{"formula": "hexagonal TiNbCP", "sg": "P6₃mc, no. 186", "xc": "r2SCAN", "hull distance [meV atom⁻¹]": 0.0, "cohesive energy [eV atom⁻¹]": 6.58, "N(E_F) [per eV per atom]": 0.20, "γ_band [mJ/(mol K²)]": 1.88, "crystallographic density D_x [g/cm³]": 5.83}
{"formula": "monoclinic CeTh₅S₆", "sg": "C2/m, no. 12", "xc": "r2SCAN", "hull distance [meV atom⁻¹]": 3, "cohesive energy [eV atom⁻¹]": 6.37, "N(E_F) [per eV per atom]": 0.63, "γ_band [mJ/(mol K²)]": 17.9, "crystallographic density D_x [g/cm³]": 8.78, "spin-orbit-corrected formation energy per atom [eV atom⁻¹]": -2.077}
{"formula": "monoclinic Ca₃Pt₃Al₈", "sg": "C2/m, no. 12", "xc": "r2SCAN", "hull distance [meV atom⁻¹]": 85, "cohesive energy [eV atom⁻¹]": 4.49, "N(E_F) [per eV per atom]": 0.28, "γ_band [mJ/(mol K²)]": 9.2, "crystallographic density D_x [g/cm³]": 5.88, "spin-orbit-corrected formation energy per atom [eV atom⁻¹]": -0.768}
{"formula": "hexagonal Nb₄AuZnC₂", "sg": "P6̄m2, no. 187", "xc": "r2SCAN", "hull distance [meV atom⁻¹]": 52, "cohesive energy [eV atom⁻¹]": 6.18, "N(E_F) [per eV per atom]": 0.52, "γ_band [mJ/(mol K²)]": 9.84, "crystallographic density D_x [g/cm³]": 9.26, "spin-orbit-corrected formation energy per atom [eV atom⁻¹]": -0.457}
{"formula": "hexagonal CsCrH₃", "sg": "P6₃/mmc, no. 194", "xc": "r2SCAN", "hull distance [meV atom⁻¹]": 18, "cohesive energy [eV atom⁻¹]": 2.41, "N(E_F) [per eV per atom]": 0.07, "γ_band [mJ/(mol K²)]": 0.85, "crystallographic density D_x [g/cm³]": 3.39}
{"formula": "tetragonal YTi₂Si₂", "sg": "I4/mmm, no. 139", "xc": "r2SCAN", "hull distance [meV atom⁻¹]": 52, "cohesive energy [eV atom⁻¹]": 5.33, "N(E_F) [per eV per atom]": 0.32, "γ_band [mJ/(mol K²)]": 3.80, "crystallographic density D_x [g/cm³]": 4.32}
{"formula": "monoclinic LaMg₉Ga₃", "sg": "C2/m, no. 12", "xc": "r2SCAN", "hull distance [meV atom⁻¹]": 52, "cohesive energy [eV atom⁻¹]": 2.33, "N(E_F) [per eV per atom]": 0.35, "γ_band [mJ/(mol K²)]": 10.7, "crystallographic density D_x [g/cm³]": 3.35}
{"formula": "orthorhombic Sc₃Zn₂Si₃", "sg": "Cmcm, no. 63", "xc": "r2SCAN", "hull distance [meV atom⁻¹]": 56, "cohesive energy [eV atom⁻¹]": 4.24, "N(E_F) [per eV per atom]": 0.49, "γ_band [mJ/(mol K²)]": 9.12, "crystallographic density D_x [g/cm³]": 4.29}
{"formula": "Sr3Al11", "sg": "Immm", "xc": "r2SCAN", "hull distance [meV atom⁻¹]": 66, "cohesive energy [eV atom⁻¹]": 3.40, "N(E_F) [per eV per atom]": 0.38, "γ_band [mJ/(mol K²)]": 12.6, "crystallographic density D_x [g/cm³]": 3.05}
{"formula": "tetragonal Ba₂Pt₅Si", "sg": "I4mm, no. 107", "xc": "r2SCAN", "hull distance [meV atom⁻¹]": 99, "cohesive energy [eV atom⁻¹]": 5.44, "N(E_F) [per eV per atom]": 0.33, "γ_band [mJ/(mol K²)]": 6.24, "crystallographic density D_x [g/cm³]": 11.66, "spin-orbit-corrected formation energy per atom [eV atom⁻¹]": -0.748}
{"formula": "monoclinic La₃NiC₄", "sg": "C2/m, no. 12", "xc": "r2SCAN", "hull distance [meV atom⁻¹]": 6, "cohesive energy [eV atom⁻¹]": 6.17, "N(E_F) [per eV per atom]": 0.54, "γ_band [mJ/(mol K²)]": 10.24, "crystallographic density D_x [g/cm³]": 6.29}
{"formula": "La2AuAl2", "sg": "C2/m", "xc": "r2SCAN", "hull distance [meV atom⁻¹]": 55, "cohesive energy [eV atom⁻¹]": 4.32, "N(E_F) [per eV per atom]": 0.79, "γ_band [mJ/(mol K²)]": 9.25, "crystallographic density D_x [g/cm³]": 6.84, "spin-orbit-corrected formation energy per atom [eV atom⁻¹]": -0.649}
{"formula": "MnNi3Rh4", "sg": "Pmma", "xc": "r2SCAN", "hull distance [meV atom⁻¹]": 59, "cohesive energy [eV atom⁻¹]": 4.93, "N(E_F) [per eV per atom]": 1.03, "γ_band [mJ/(mol K²)]": 19.52, "crystallographic density D_x [g/cm³]": 10.49}
{"formula": "tetragonal ordered BaIn₃.₅Al₀.₅", "sg": "P4̄m2, no. 115", "xc": "r2SCAN", "hull distance [meV atom⁻¹]": 17, "cohesive energy [eV atom⁻¹]": 2.91, "N(E_F) [per eV per atom]": 0.22, "γ_band [mJ/(mol K²)]": 2.60, "crystallographic density D_x [g/cm³]": 6.23}
{"formula": "rhombohedral ThPtAl₄Ge₂", "sg": "R3̄m, no. 166", "xc": "r2SCAN", "hull distance [meV atom⁻¹]": 0.0, "cohesive energy [eV atom⁻¹]": 4.91, "N(E_F) [per eV per atom]": 0.29, "γ_band [mJ/(mol K²)]": 5.36, "crystallographic density D_x [g/cm³]": 7.03, "spin-orbit-corrected formation energy per atom [eV atom⁻¹]": -0.690}
{"formula": "filled skutterudite CaFe₄Sb₁₂", "xc": "r2SCAN", "hull distance [meV atom⁻¹]": 47, "cohesive energy [eV atom⁻¹]": 3.10, "N(E_F) [per eV per atom]": 0.25, "γ_band [mJ/(mol K²)]": 10.2, "crystallographic density D_x [g/cm³]": 7.36, "spin-orbit-corrected formation energy per atom [eV atom⁻¹]": -0.079, "measured": "Sommerfeld coefficient 118 mJ/(mol K²) (filled skutterudite, C/T extrapolated to 0 K)"}
{"formula": "Pt8Ga2Sb", "sg": "C2/m", "xc": "r2SCAN", "hull distance [meV atom⁻¹]": 85, "cohesive energy [eV atom⁻¹]": 5.23, "N(E_F) [per eV per atom]": 0.46, "γ_band [mJ/(mol K²)]": 11.9, "crystallographic density D_x [g/cm³]": 17.22, "spin-orbit-corrected formation energy per atom [eV atom⁻¹]": -0.313}
{"formula": "tetragonal CoPt₂Cu", "sg": "P4/mmm, no. 123", "xc": "r2SCAN", "hull distance [meV atom⁻¹]": 0.0, "cohesive energy [eV atom⁻¹]": 5.17, "N(E_F) [per eV per atom]": 0.64, "γ_band [mJ/(mol K²)]": 6.04, "crystallographic density D_x [g/cm³]": 15.89, "spin-orbit-corrected formation energy per atom [eV atom⁻¹]": -0.157}
{"formula": "hexagonal Tb₂Ni₁₂P₇", "sg": "P6̄, no. 174", "xc": "r2SCAN", "hull distance [meV atom⁻¹]": 0.0, "N(E_F) [per eV per atom]": 0.47, "γ_band [mJ/(mol K²)]": 23.1, "crystallographic density D_x [g/cm³]": 8.02}
{"formula": "tetragonal LaRhCuGaSn", "sg": "P4/nmm, no. 129", "xc": "r2SCAN", "hull distance [meV atom⁻¹]": 68, "cohesive energy [eV atom⁻¹]": 4.51, "N(E_F) [per eV per atom]": 0.50, "γ_band [mJ/(mol K²)]": 5.95, "crystallographic density D_x [g/cm³]": 8.13, "spin-orbit-corrected formation energy per atom [eV atom⁻¹]": -0.632}
{"formula": "monoclinic Cs₂Ce₂TiS₆", "sg": "C2/m, no. 12", "xc": "r2SCAN+rVV10", "hull distance [meV atom⁻¹]": 96, "cohesive energy [eV atom⁻¹]": 4.96, "N(E_F) [per eV per atom]": 0.76, "γ_band [mJ/(mol K²)]": 19.7, "crystallographic density D_x [g/cm³]": 3.90}
{"formula": "trigonal Y₉Al₃O₂", "sg": "P3̄m1, no. 164", "xc": "r2SCAN", "hull distance [meV atom⁻¹]": 49, "cohesive energy [eV atom⁻¹]": 4.91, "N(E_F) [per eV per atom]": 0.62, "γ_band [mJ/(mol K²)]": 20.4, "crystallographic density D_x [g/cm³]": 4.67}
{"formula": "cubic HfCo₄Rh", "sg": "F4̄3m, no. 216", "xc": "r2SCAN", "hull distance [meV atom⁻¹]": 53, "cohesive energy [eV atom⁻¹]": 5.39, "N(E_F) [per eV per atom]": 0.72, "γ_band [mJ/(mol K²)]": 10.14, "crystallographic density D_x [g/cm³]": 11.21, "spin-orbit-corrected formation energy per atom [eV atom⁻¹]": -0.269}
{"formula": "rhombohedral YHf₂Co₉", "sg": "R3̄m, no. 166", "xc": "r2SCAN", "hull distance [meV atom⁻¹]": 30, "cohesive energy [eV atom⁻¹]": 5.12, "N(E_F) [per eV per atom]": 1.09, "γ_band [mJ/(mol K²)]": 30.7, "crystallographic density D_x [g/cm³]": 9.96, "spin-orbit-corrected formation energy per atom [eV atom⁻¹]": -0.178}